Computed values

With DFT-r2SCAN, we obtain for a (001)-oriented surface of AcIr₂B₂ (actinium iridium boride) in No. 139 a specific surface energy of 1.4 J m-2.
Calculations on the (0001) surface of SrBeSi in P63/mmc with DFT-r2SCAN yield a specific surface energy of 1.2 J m-2.
Calculations on the (001) surface of PtPd2 in I4/mmm (17.8 Å film) with MACE-MPA-0 (machine-learned potential) yield a specific surface energy of 1.7 J m-2.
With SevenNet-l3i5 (machine-learned potential), we obtain for the Cs₂ZrPAs(010) surface in No. 71 (slab thickness = 10.7 Å) a specific surface energy of 0.3 J m-2.
With PET-OMAD-S (machine-learned potential), we obtain for the (110) surface of AuIn2 in Fm-3m (9.2 Å film) a specific surface energy of 0.7 J m-2.
With PBE+D3, we obtain for the SbBN₂(112̄0) surface in No. 160 (slab thickness = 7.2 Å) (remark: doubtful: it includes the strain energy of another functional's geometry) a specific surface energy of -1.7 J m-2.
Calculations on the (110) surface of TiW2 in C2/m (7.8 Å film) with DFT (LDA) (remark: doubtful: it includes the strain energy of another functional's geometry) yield a specific surface energy of 3.3 J m-2.
Calculations on a (112̄0)-oriented surface of CdZn₂Te₃ (cadmium zinc telluride) in No. 156 (slab thickness = 4.5 Å) with DFT-PBE yield a specific surface energy of 0.2 J m-2.
Calculations on a (001)-oriented surface of Ag₁₁As (silver arsenide) in No. 12 with DFT-PBEsol yield a specific surface energy of 0.6 J m-2.
With r2SCAN+rVV10, we obtain for the (101) surface of alpha-Ta5Si3 in I4/mcm a specific surface energy of 3.1 J m-2.
Calculations on a (100)-oriented surface of InGaAl₂N₄ (indium gallium aluminum nitride) in No. 82 (slab thickness = 9.0 Å) with PET-OMAD-S (machine-learned potential) yield a specific surface energy of 2.5 J m-2.
Calculations on the monoclinic GaTe(201̄) surface in No. 12 with r2SCAN+rVV10 yield a specific surface energy of 0.1 J m-2.
With DFT-r2SCAN, we obtain for a (010)-oriented surface of AlNbO₄ (aluminum niobium oxide) in No. 60 (slab thickness = 11.3 Å) a specific surface energy of 1.2 J m-2.
With optB86b-vdW, we obtain for a (001)-oriented surface of MnAu₂ intermetallic in No. 139 (slab thickness = 17.4 Å) (remark: doubtful: it includes the strain energy of another functional's geometry) a specific surface energy of 1.6 J m-2.
With DFT-PBEsol, we obtain for the (001) surface of rock-salt HfN in Fm-3m (6.8 Å film) (remark: doubtful: it includes the strain energy of another functional's geometry) a specific surface energy of 1.8 J m-2.
Calculations on the SnSeS(110) surface in No. 74 (slab thickness = 10.6 Å) with revPBE+D3(BJ) (remark: doubtful: it includes the strain energy of another functional's geometry) yield a specific surface energy of 0.6 J m-2.